CeAgPb (space group P6₃mc)
functional: r²SCAN
unscreened plasma frequency: 0.49 eV
Fermi velocity vF (rms): 2.49 ×10⁵ m/s
figure of merit ρ0λ: 557 ×10⁻¹⁶ Ω m²
lowest Drude plasma frequency: 0.37 eV
ωp,max: 0.54 eV
best-axis ρλ: 485 ×10⁻¹⁶ Ω m²